At the DFT (r2SCAN) level, CuPdO2 (Pmm2, #25) shows a unit cell volume (Z = 2) of 93.20 Å³. According to PET-OMAD-S (machine-learned potential), PbZn3Se2Te2 (Cm) has a unit cell volume (Z = 2) of 456.3 Å³. At the DFT (r2SCAN) level, VNbO4 (P-421m) shows a unit cell volume (Z = 2) of 132.2 Å³ and a volume per atom of 11.01 Å³. According to DFT (PBE), Cs2CuAlCl6 (Fm-3m, #225) has a unit cell volume of 1031 Å³, a number of atoms in the cell of 40 and a volume per atom of 25.77 Å³. According to r2SCAN+rVV10, MnZrTe4 (P2/m, #10) has a unit cell volume of 173.8 Å³ and a number of atoms in the cell of 6. At the EAM (force field) level, PdAu5 (C2/m, #12) shows a unit cell volume of 199.2 Å³ and a number of atoms in the cell of 12. According to DFT (r2SCAN), Mg2IrSi2 (P4/mbm, #127) has a unit cell volume (Z = 2) of 160.7 Å³. At the DFT (r2SCAN) level, Re6RuPt (P-6m2, #187) shows a unit cell volume (Z = 1) of 116.2 Å³. According to MACE-MPA-0 (machine-learned potential), TiNiSi4 (P4/mmm, #123) has a unit cell volume (Z = 1) of 89.24 Å³ and a volume per atom of 14.87 Å³. At the DFT (PBEsol) level, GeBiSbTe4 (I-4m2, #119) shows a unit cell volume of 444.6 Å³ and a number of atoms in the cell of 14. At the DFT (r2SCAN) level, Fe7Ti3O15 (R-3, #148) shows a unit cell volume (hexagonal axes, 150 atoms) of 1526 Å³. At the rVV10 level, PtInF6 (C2/m) shows a unit cell volume (16 atoms) of 232.3 Å³.